TaAs [P63mc, hexagonal]; MACE-MPA-0 (machine-learned potential); unit cell volume (4 atoms) 75.00 Å³
Ba8Sn4S15 [Pca21]; BLYP (remark: it relaxed far from the starting structure); volume of the unit cell (Z = 8) 6972 Å³
KAs2Te [Pnma, orthorhombic]; r2SCAN+rVV10; volume of the unit cell 2063 Å³; number of atoms in the cell 64; volume per atom 32.23 Å³
InCsBr2 [Cmcm, orthorhombic]; r2SCAN+rVV10; cell volume (Z = 4) 580.0 Å³
FeZnOCl3 [P21/c, monoclinic]; r2SCAN+U+rVV10; unit-cell volume (24 atoms) 537.8 Å³; volume per atom 22.41 Å³
ZnCd3SeTe3 [P3m1, trigonal]; PBEsol; cell volume 249.3 Å³; number of atoms in the cell 8
CH2ClI [Pna21, orthorhombic]; r2SCAN+D3(BJ); volume of the unit cell 791.5 Å³; number of formula units Z 8
IrNiZr [Imma, orthorhombic]; r2SCAN; conventional cell volume 182.8 Å³; number of atoms in the cell 12
MAX-phase GaMo2C; SevenNet-0 (machine-learned potential); volume of the conventional unit cell 108.3 Å³; number of atoms in the cell 8; volume per atom 13.54 Å³
SnAg [P3m1, trigonal]; LDA; unit cell volume 83.35 Å³; number of formula units Z 2; volume per atom 20.84 Å³
Mo2W [Cmmm, orthorhombic]; PET-OMAD-S (machine-learned potential); unit cell volume 185.4 Å³; number of atoms in the cell 12; volume per atom 15.45 Å³
Mn4AsP3 [P-6m2, hexagonal]; PBE; unit cell volume 109.6 Å³; number of formula units Z 1; volume per atom 13.70 Å³